Calculated properties

Crystal & Symmetry & System & Theory & Remark & Result \\
\hline
K2Cd(SeO3)2 & R-3m & holes & HSE06 + spin-orbit coupling & The holes are so heavy that they may hop rather than move in bands, which the calculation assumes & thermoelectric power at 600 K and a carrier density of 1e+18 cm⁻³ 820 μV K⁻¹; thermoelectric power at 600 K and a carrier density of 1e+19 cm⁻³ 622 μV K⁻¹; thermoelectric power at 600 K and a carrier density of 1e+20 cm⁻³ 423 μV K⁻¹; thermoelectric power at 600 K and a carrier density of 1e+21 cm⁻³ 220 μV K⁻¹ \\
Ag3O & P-31m & holes & HSE06 + spin-orbit coupling & - & thermoelectric power at 600 K and a carrier density of 1e+18 cm⁻³ -95 μV K⁻¹; thermoelectric power at 600 K and a carrier density of 1e+19 cm⁻³ -86 μV K⁻¹; thermoelectric power at 600 K and a carrier density of 1e+20 cm⁻³ 27 μV K⁻¹; thermoelectric power at 600 K and a carrier density of 1e+21 cm⁻³ 94 μV K⁻¹ \\
Ag$_{2}$GeF$_{6}$ & P2$_{1}$/c & holes in the valence band & HSE06 + spin-orbit coupling & The holes are so heavy that they may hop rather than move in bands, which the calculation assumes & thermoelectric power at 600 K and a carrier density of 1e+18 cm⁻³ 886 μV K⁻¹; thermoelectric power at 600 K and a carrier density of 1e+19 cm⁻³ 688 μV K⁻¹; thermoelectric power at 600 K and a carrier density of 1e+20 cm⁻³ 489 μV K⁻¹; thermoelectric power at 600 K and a carrier density of 1e+21 cm⁻³ 292 μV K⁻¹ \\
InAl(BO$_{3}$)$_{2}$ & R$\bar{3}$ & conduction electrons & r2SCAN + spin-orbit coupling & - & thermoelectric power at 600 K and a carrier density of 1e+18 cm⁻³ -527 μV K⁻¹; thermoelectric power at 600 K and a carrier density of 1e+19 cm⁻³ -331 μV K⁻¹; thermoelectric power at 600 K and a carrier density of 1e+20 cm⁻³ -150 μV K⁻¹; thermoelectric power at 600 K and a carrier density of 1e+21 cm⁻³ -42 μV K⁻¹ \\
BaAl2Ge2 & Pnma & holes & HSE06 + spin-orbit coupling & - & thermoelectric power at 600 K and a carrier density of 1e+18 cm⁻³ -24 μV K⁻¹; thermoelectric power at 600 K and a carrier density of 1e+19 cm⁻³ -19 μV K⁻¹; thermoelectric power at 600 K and a carrier density of 1e+20 cm⁻³ 30 μV K⁻¹; thermoelectric power at 600 K and a carrier density of 1e+21 cm⁻³ 46 μV K⁻¹ \\
HgZnS$_{2}$ & Pmn2$_{1}$ & holes in the valence band & HSE06 + spin-orbit coupling & - & thermoelectric power at 600 K and a carrier density of 1e+18 cm⁻³ 611 μV K⁻¹; thermoelectric power at 600 K and a carrier density of 1e+19 cm⁻³ 413 μV K⁻¹; thermoelectric power at 600 K and a carrier density of 1e+20 cm⁻³ 220 μV K⁻¹; thermoelectric power at 600 K and a carrier density of 1e+21 cm⁻³ 87 μV K⁻¹ \\
BaCl$_{2}$·2H$_{2}$O & P2$_{1}$/c & conduction electrons & r2SCAN + spin-orbit coupling & - & thermoelectric power at 600 K and a carrier density of 1e+18 cm⁻³ -470 μV K⁻¹; thermoelectric power at 600 K and a carrier density of 1e+19 cm⁻³ -276 μV K⁻¹; thermoelectric power at 600 K and a carrier density of 1e+20 cm⁻³ -108 μV K⁻¹ \\
rock-salt YP & Fm-3m & holes & HSE06 + spin-orbit coupling & - & thermoelectric power at 600 K and a carrier density of 1e+18 cm⁻³ -16 μV K⁻¹; thermoelectric power at 600 K and a carrier density of 1e+19 cm⁻³ -15 μV K⁻¹; thermoelectric power at 600 K and a carrier density of 1e+20 cm⁻³ -5 μV K⁻¹; thermoelectric power at 600 K and a carrier density of 1e+21 cm⁻³ 36 μV K⁻¹ \\
BiSeI & Pnma & holes & r2SCAN + spin-orbit coupling & The undoped crystal's own electrons and holes change the coefficient by 10 μV/K or more up to 10¹⁸ per cm³ at 900 K, and the second set's often at heavier doping and lower temperature too. Those values hang on the gap, and on giving electrons and holes the same relaxation time. r2SCAN usually makes a gap too narrow. HSE06 gives these bands a gap of 1.39 eV & thermoelectric power at 600 K and a carrier density of 1e+18 cm⁻³ 701 μV K⁻¹; thermoelectric power at 600 K and a carrier density of 1e+19 cm⁻³ 503 μV K⁻¹; thermoelectric power at 600 K and a carrier density of 1e+20 cm⁻³ 307 μV K⁻¹; thermoelectric power at 600 K and a carrier density of 1e+21 cm⁻³ 131 μV K⁻¹ \\
Ba2YCu5S6 & C2/m & holes & r2SCAN + spin-orbit coupling & The undoped crystal's own electrons and holes change the coefficient by 10 μV/K or more up to 10¹⁸ per cm³ at 900 K, and the second set's often at heavier doping and lower temperature too. Those values hang on the gap, and on giving electrons and holes the same relaxation time. r2SCAN usually makes a gap too narrow. HSE06 gives these bands a gap of 1.83 eV & thermoelectric power at 600 K and a carrier density of 1e+18 cm⁻³ 630 μV K⁻¹; thermoelectric power at 600 K and a carrier density of 1e+19 cm⁻³ 432 μV K⁻¹; thermoelectric power at 600 K and a carrier density of 1e+20 cm⁻³ 243 μV K⁻¹; thermoelectric power at 600 K and a carrier density of 1e+21 cm⁻³ 99 μV K⁻¹ \\
PtSnS$_{4}$ & P2/m & holes in the valence band & r2SCAN + spin-orbit coupling & The undoped crystal's own electrons and holes change the coefficient by 10 μV/K or more up to 10¹⁸ per cm³ at 900 K, and the second set's often at heavier doping and lower temperature too. Those values hang on the gap, and on giving electrons and holes the same relaxation time. r2SCAN usually makes a gap too narrow. HSE06 gives these bands a gap of 1.82 eV & thermoelectric power at 600 K and a carrier density of 1e+18 cm⁻³ 663 μV K⁻¹; thermoelectric power at 600 K and a carrier density of 1e+19 cm⁻³ 465 μV K⁻¹; thermoelectric power at 600 K and a carrier density of 1e+20 cm⁻³ 271 μV K⁻¹; thermoelectric power at 600 K and a carrier density of 1e+21 cm⁻³ 114 μV K⁻¹ \\
DyAsO4 & I41/amd & holes & r2SCAN + spin-orbit coupling & - & thermoelectric power at 600 K and a carrier density of 1e+18 cm⁻³ 840 μV K⁻¹; thermoelectric power at 600 K and a carrier density of 1e+19 cm⁻³ 641 μV K⁻¹; thermoelectric power at 600 K and a carrier density of 1e+20 cm⁻³ 443 μV K⁻¹; thermoelectric power at 600 K and a carrier density of 1e+21 cm⁻³ 249 μV K⁻¹ \\
SrAu$_{2}$GeSe$_{4}$ & I222 & conduction electrons & HSE06 + spin-orbit coupling & - & thermoelectric power at 600 K and a carrier density of 1e+18 cm⁻³ -517 μV K⁻¹; thermoelectric power at 600 K and a carrier density of 1e+19 cm⁻³ -322 μV K⁻¹; thermoelectric power at 600 K and a carrier density of 1e+20 cm⁻³ -147 μV K⁻¹; thermoelectric power at 600 K and a carrier density of 1e+21 cm⁻³ -69 μV K⁻¹ \\
Ca2AsI & R-3m & holes & r2SCAN + spin-orbit coupling & - & thermoelectric power at 600 K and a carrier density of 1e+18 cm⁻³ 658 μV K⁻¹; thermoelectric power at 600 K and a carrier density of 1e+19 cm⁻³ 461 μV K⁻¹; thermoelectric power at 600 K and a carrier density of 1e+20 cm⁻³ 280 μV K⁻¹; thermoelectric power at 600 K and a carrier density of 1e+21 cm⁻³ 159 μV K⁻¹ \\
RbSrCl3 & Pnma & conduction electrons & HSE06 + spin-orbit coupling & - & thermoelectric power at 600 K and a carrier density of 1e+18 cm⁻³ -471 μV K⁻¹; thermoelectric power at 600 K and a carrier density of 1e+19 cm⁻³ -276 μV K⁻¹; thermoelectric power at 600 K and a carrier density of 1e+20 cm⁻³ -109 μV K⁻¹ \\
LaPdAs & P63/mmc & holes & r2SCAN + spin-orbit coupling & The undoped crystal's own electrons and holes change the coefficient by 10 μV/K or more up to 10²⁰ per cm³ at 300 K, up to 10²⁰ at 600 K and up to 10²⁰ at 900 K, and the second set's often at heavier doping and lower temperature too. Those values, of which some even have their sign reversed, hang on the overlap, and on giving electrons and holes the same relaxation time. r2SCAN can close a real gap. HSE06 gives these bands no gap & thermoelectric power at 600 K and a carrier density of 1e+18 cm⁻³ -1 μV K⁻¹; thermoelectric power at 600 K and a carrier density of 1e+20 cm⁻³ 12 μV K⁻¹; thermoelectric power at 600 K and a carrier density of 1e+21 cm⁻³ 29 μV K⁻¹ \\